First-principles data

MgV₂Rh₉ [P4/mmm] was studied in r2SCAN, where its unscreened plasma energy of the conduction electrons equals 4.93 eV, its smallest eigenvalue of the unscreened plasma frequency tensor equals 4.20 eV, its energy of the lowest-lying plasmon equals 9.70 eV, its quasi-static Q_LSPR (−ε_1/ε_2) at 633 nm equals 0.38, its opaque-surface solar absorptance α_sol equals 26 % and its T_lum (film thickness 10 nm) equals 7 %.